[MACE-MPA-0 (machine-learned potential)] Cu2NiIn in P4/mmm, tetragonal: cell volume V (Z = 1) = 55.63 Å³